DFT results

TlNp2Br8 (P-1) was studied in r2SCAN+U, where its V/N equals 31.1 Å³ per atom.

Within r2SCAN+U, Mg2VO4 (#141) is found to have a Pugh's ductility index (B/G) of 3.16, a longitudinal elastic wave velocity (vl) of 8.00 km/s, a sound velocity vT (shear mode) of 3.78 km/s, an average sound velocity of 4.25 km/s, a Debye temperature θD of 581 K and an amorphous limit of the lattice thermal conductivity of 1.8 W/(m·K).

TaPd3Au2 (#65) was studied in r²SCAN, where its minimum Ta–Pd interatomic distance equals 2.74 angstrom and its minimum Pd–Au interatomic distance equals 2.77 angstrom.

Within PET-OMAD-S (machine-learned potential), Ir3PtCu4 (#123) is found to have a B0 of 225 GPa.

Zr2NiGeSi (#12) was studied in r²SCAN, where its electronic DOS at the Fermi energy equals 0.61 per eV per atom.

Within r2SCAN+rVV10, AgCuHgGeSe4 (#82) is found to have an average Bader charge of Ag of 0.31 e, an average Bader charge of Cu of 0.43 e, an average Bader charge of Hg of 0.44 e, an average Bader charge of Ge of 0.99 e and an average Bader charge of Se of -0.54 e.

V2Rh5Ge (#55) was studied in r²SCAN, where its Fermi-level DOS projected onto V 3d orbitals (per eV per V atom) equals 1.65, its Fermi-level DOS projected onto Rh 4d orbitals (per eV per Rh atom) equals 0.65, its Fermi-level DOS projected onto Ge 4s orbitals (per eV per Ge atom) equals 0.028 and its Fermi-level DOS projected onto Ge 4p orbitals (per eV per Ge atom) equals 0.10.

Within r2SCAN+rVV10, C10H10CoI (#63) is found to have a DOS effective mass md* of the conduction band of 2.6 m_0, an effective density of states at the conduction band edge at room temperature of 1e+20 cm^-3, an energy difference between the first and second conduction bands of 0.00 eV, a hole mass of 6.4 m_0, an effective hole mass for density of states calculations of 8.4 m_0 and an effective valence band density of states (300 K) of 6.1e+20 cm^-3.

TiPdAl (#194) (-1% isotropic strain within the (0001) plane) was studied in WC, where its average DOS within approximately ±0.2 eV of the Fermi level equals 0.778 states/eV per atom.

Within r2SCAN+rVV10, La2GaSe (#63) is found to have a Fermi-level DOS projected onto La 5d orbitals (per eV per La atom) of 0.79, a Fermi-level DOS projected onto La 4f orbitals (per eV per La atom) of 0.086, a Fermi-level DOS projected onto Ga 4s orbitals (per eV per Ga atom) of 0.020, a Fermi-level DOS projected onto Ga 4p orbitals (per eV per Ga atom) of 0.31 and a Fermi-level DOS projected onto Se 4p orbitals (per eV per Se atom) of 0.036.

Within r²SCAN, Sc5Ga2 (#72) is found to have a minimum Sc–Ga interatomic distance of 2.84 angstrom and a smallest scandium–scandium separation d_min of 3.00 angstrom.

Within rev-vdW-DF2, CrRh8 (#139) (remark: doubtful: it includes the strain energy of another functional's geometry) is found to have an E_form of -0.06 eV per atom.

Within r2SCAN shifted to the HSE06 gap, CsBiSiO4 (#11) is found to have a n(0) of 1.80, an electronic contribution to the dielectric constant of 3.25, a refractive index at a wavelength of 589 nm of 1.84, a Δn (long-wavelength limit) of 0.059, a birefringence (λ = 589 nm) of 0.066 and an Abbe number of 33.

Hg on the Li site in Na2Li2RuO4 (#12) (1/6 substitution) was studied in optPBE-vdW (remark: not the ground state), where its net spin magnetization integrated over the cell equals 6.952 μB and its max. atomic spin moment ms equals 1.593 μB.

Within HSE06, Mg on the Al site in CuPt-ordered Ga0.5Al0.5As is found to have a (0/-1) CTL above the VBM of 0.04 eV and a (0/-1) CTL below the CBM of 1.67 eV.

Within r²SCAN, TiNbAl (#62) is found to have an electronic DOS at the Fermi energy of 0.76 per eV per atom.

C15H9F5N2O2 (#2) was studied in r2SCAN+rVV10, where its effective electron mass in the a direction equals 3.2 m_0.

MnCoNiGa (F-43m) was studied in r²SCAN, where its E_form equals -0.37 eV per atom.

Within r²SCAN, Mg8RhAu2 (C2/m) is found to have a density of states at the Fermi level with spin-orbit coupling of 0.35 per eV per atom.

Pd5ZnSb (#123) was studied in r²SCAN, where its intraband plasma frequency equals 5.10 eV, its rms electron group velocity at EF equals 7.48 ×10⁵ m/s, its product of resistivity and mean free path equals 15.0 ×10⁻¹⁶ Ω m², its minimum plasma frequency equals 4.66 eV, its highest plasma frequency ωp in any direction equals 5.89 eV and its ρλ product along the best axis equals 11.7 ×10⁻¹⁶ Ω m².

Within r²SCAN, alpha-ZnP2 (+3% biaxial strain in (001), no Poisson relaxation) (remark: without LO-TO splitting) is found to have a top zone-centre optical mode of 458 cm^-1.

Within r2SCAN+rVV10, CsAu2PSe4 (#23) is found to have a V/N of 29.9 Å³ per atom.

cubic perovskite KCoF3 was studied in BLYP (remark: the highest polar mode's), where its ωTO(Γ) equals 205 cm^-1.

Sc on Hf's site next to a vacancy of O in HfZrO4 (Pc) (an ordered alloy) was studied in PBE0, where its (+2/+1) CTL above the VBM equals 0.80 eV, its (+1/0) CTL above the VBM equals 4.46 eV, its (0/-1) CTL above the VBM equals 4.66 eV, its (-1/-2) CTL above the VBM equals 5.71 eV and its (-2/-3) CTL above the VBM equals 5.76 eV.

Fm-3m CaO(100) on P-3m1 La2O2Se(0001) was studied in r2SCAN+rVV10, where its work of separation W_sep equals 1.05 J m⁻², its minimum interfacial distance equals 2.33 angstrom and its interfacial dipole shift equals -0.729 eV.

Within r2SCAN+rVV10, RbErMgCl6 (#163) is found to have a hole effective mass in the ab plane of 5.0 m_0 and a m*h,∥c of 19 m_0.

CaLa2Zn6 (#191) (+1.5% [0001] uniaxial strain) was studied in mBEEF, where its calculated E_gap equals 0.00 eV.

C4H2P2OCl4 (#113) was studied in r2SCAN+rVV10 shifted to the HSE06 gap, where its n(0) equals 1.81, its electronic contribution to the dielectric constant equals 3.27, its refractive index at a wavelength of 589 nm equals 1.86, its Δn (long-wavelength limit) equals 0.023, its birefringence (λ = 589 nm) equals 0.012 and its Abbe number equals 21.

Rb3O (#12) was studied in optB86b-vdW, where its calculated E_gap equals 0.00 eV.

Within r²SCAN, La2O2(SO4) (#15) (calculated at 300 K) is found to have a size of cubic forces relative to harmonic forces in per cent for classical thermal motion of 14, a percentage share of four-phonon interactions in the scattering of heat-conducting phonons of 12 and a percent of lattice heat conduction due to interband phonon tunneling of 9.

Within r²SCAN, Y8Se (#189) is found to have a resistivity–mean free path product along the worst axis of 65.3 ×10⁻¹⁶ Ω m² and a charge-current spin polarization Pj of 0.0 %.

Zr4PdAg (#65) was studied in r²SCAN, where its R(450 nm) equals 60 %, its R(550 nm) equals 60 %, its R(633 nm) equals 64 % and its R(650 nm) equals 64 %.